La2MgSi2 (P4/mbm) by r2SCAN => shear modulus 45 GPa, Young's modulus 111 GPa
Fe3Co (Cmmm) by r2SCAN => mean Bader charge (Fe) 0.04 e, mean Bader charge (Co) -0.13 e
Na5SnP3 (P21/c) by r2SCAN => rms displacement along one axis at 298 K (Na) 0.156 Å, rms displacement along one axis at 298 K (Sn) 0.100 Å, rms displacement along one axis at 298 K (P) 0.114 Å
BaRh3Ga2 (P6/mmm) by r2SCAN => resistivity rise at 300 K 0.35 % per K, resistivity at 77 K 2.5 μΩ cm, resistivity of 8nm wire along best of three axes at 300 K 9.2 μΩ cm, current weighted mean free path at 300 K 10 nm, Drude lifetime at 300 K 14 fs, electronic thermal conductivity by Wiedemann Franz at 300 K 57 W/(m K)
InGaP2(112) [P-4m2] [zincblende (110)] deposited on CuInS2(110) [I-42d], fit 2 by r²SCAN+rVV10 (remark: not checked against measurements) => valence offset (film less substrate) -0.23 eV, conduction offset (film less substrate) 0.80 eV
kurgantaite (SrCaB5O9Cl·H2O) by r2SCAN => gap slope with pressure 67.9 meV/GPa, computed gap slope with log volume -5.57 eV, computed least direct gap slope with log volume -5.36 eV, hydrostatic bulk modulus 82.1 GPa
TiNb4C4 (I4/m), under uniaxial strain of -1% in the [110] direction by TPSS => computed band gap 0.00 eV
YNiSn2 (Pnma), 119Sn Mössbauer spectrum by r2SCAN => mean isomer shift against CaSnO3 or SnO2 1.94 mm/s
C11H4O3S2 (P21) by r²SCAN+rVV10 => gap slope with pressure -150 meV/GPa, computed gap slope with log volume 1.89 eV, computed least direct gap slope with log volume 1.89 eV, hydrostatic bulk modulus 12.6 GPa
Ag2Al2SeS3 (C2), Se vacancy by r²SCAN with HSE06 band edges => emission width at 300 K (hole capture at charge -1) 0.33 eV
SrIrPdGe2 (P4/nmm) by r2SCAN => electrons per atom (filled shells, Ir 5d) 8.2, band centre from the Fermi level (filled shells, Ir 5d) -2.81 eV, electrons per atom (filled shells, Pd 4d) 9.3, band centre from the Fermi level (filled shells, Pd 4d) -3.45 eV, electrons per atom (filled shells, Ge 4s) 1.5, band centre from the Fermi level (filled shells, Ge 4s) -9.02 eV
CuGePS (R3m) by r2SCAN => shear modulus 46.8 GPa, Young's modulus 119 GPa, Poisson ratio 0.27, density 4.42 g/cm³, hydrostatic bulk modulus 86.4 GPa, universal anisotropy index 0.56